Computed values

Calculations on BeHgMgSe3 (Imm2) with hybrid DFT (HSE06) yield a cell volume (Z = 2) of 286.5 Å³ and a volume per atom of 23.88 Å³.
With DFT (r2SCAN), we obtain for CaFeCo8Si4 (I4/mcm, no. 140) a cell volume of 689.9 Å³ and a number of atoms in the cell of 56.
With DFT (r2SCAN), we obtain for ScHf3Zr4N8 (R-3m, no. 166) a cell volume (hexagonal axes, Z = 3) of 565.9 Å³.
Calculations on CdY3N (Pmmm, no. 47) with DFT (PBEsol) yield a cell volume (5 atoms) of 109.4 Å³.
With PET-OMAD-S (machine-learned potential), we obtain for TiZnSi (Cmcm) a cell volume of 172.7 Å³ and a number of atoms in the cell of 12.
Calculations on Sr2ON2 (I41/amd, no. 141) with DFT (r2SCAN) yield a cell volume (40 atoms) of 645.2 Å³ and a volume per atom of 16.13 Å³.
With PET-OMat-S (machine-learned potential), we obtain for SnSi3C4 (P3m1) a cell volume of 95.20 Å³ and a number of formula units Z of 1.
With DFT (PBEsol), we obtain for SnPbGe3Si3 (Pm, no. 6) a cell volume (Z = 1) of 199.7 Å³ and a volume per atom of 24.96 Å³.
Calculations on Ca2Ir2Ge2B (C2/m, no. 12) with DFT (r2SCAN) yield a cell volume of 260.4 Å³, a number of atoms in the cell of 14 and a volume per atom of 18.60 Å³.
Calculations on Zr4SnC2As (P-6m2, no. 187) with DFT-LDA yield a cell volume of 131.6 Å³ and a number of formula units Z of 1.
With DFT (r2SCAN), we obtain for HfNbF6 (Fm-3m, no. 225) a cell volume (Z = 4) of 567.8 Å³.
Calculations on Y5V2O12 (P-1, no. 2) with r²SCAN+U yield a cell volume of 241.9 Å³ and a number of formula units Z of 1.